{"formula": "CoPd2Te2", "sg": "Ibam, orthorhombic", "xc": "DFT (r2SCAN)", "Pd quadrupolar coupling magnitude [MHz]": 53.9, "highest pure quadrupole resonance frequency of palladium [MHz]": 14.4, "electric field gradient (EFG) Vzz at tellurium nuclei [×10²¹ V/m²]": -10.6, "asymmetry parameter of the electric field gradient at Te": 0.14}
{"formula": "Mg2Ni(SeO3)2Cl2", "sg": "C2/m", "xc": "r²SCAN+U", "Cl quadrupolar coupling magnitude [MHz]": 10.9, "highest pure quadrupole resonance frequency of chlorine [MHz]": 6.13}
{"formula": "CsF6MoZn", "sg": "Imma, orthorhombic", "xc": "r²SCAN+U", "Zn quadrupolar coupling magnitude [MHz]": 11.8, "highest pure quadrupole resonance frequency of zinc [MHz]": 3.54, "electric field gradient (EFG) Vzz at molybdenum nuclei [×10²¹ V/m²]": 5.79, "asymmetry parameter of the electric field gradient at Mo": 0.63, "Mo quadrupolar coupling magnitude [MHz]": 3.08, "highest pure quadrupole resonance frequency of molybdenum [MHz]": 0.866}
{"formula": "SrLaAg3", "sg": "Cmcm", "xc": "DFT (r2SCAN)", "La quadrupolar coupling magnitude [MHz]": 2.76, "highest pure quadrupole resonance frequency of lanthanum [MHz]": 0.545}
{"formula": "NiRuTiZn", "sg": "Pmmm, orthorhombic", "xc": "DFT (r2SCAN)", "Ni quadrupolar coupling magnitude [MHz]": 11.0, "highest pure quadrupole resonance frequency of nickel [MHz]": 6.23, "electric field gradient (EFG) Vzz at ruthenium nuclei [×10²¹ V/m²]": -10.0, "asymmetry parameter of the electric field gradient at Ru": 0.70, "Ru quadrupolar coupling magnitude [MHz]": 111, "highest pure quadrupole resonance frequency of ruthenium [MHz]": 31.0}
{"formula": "Ca2La2NSb2", "sg": "I4/mmm, tetragonal", "xc": "r²SCAN+rVV10", "La quadrupolar coupling magnitude [MHz]": 55.7, "highest pure quadrupole resonance frequency of lanthanum [MHz]": 11.9, "electric field gradient (EFG) Vzz at antimony nuclei [×10²¹ V/m²]": -2.34, "asymmetry parameter of the electric field gradient at Sb": 0.00, "Sb quadrupolar coupling magnitude [MHz]": 30.7, "highest pure quadrupole resonance frequency of antimony [MHz]": 9.20}
{"formula": "HgMgTh", "sg": "P-62m, hexagonal", "xc": "DFT (r2SCAN)", "Mg quadrupolar coupling magnitude [MHz]": 1.89, "highest pure quadrupole resonance frequency of magnesium [MHz]": 0.529}
{"formula": "BrI2Rb3", "sg": "P-3m1, trigonal", "xc": "r²SCAN+rVV10", "Br quadrupolar coupling magnitude [MHz]": 12.9, "highest pure quadrupole resonance frequency of bromine [MHz]": 6.46}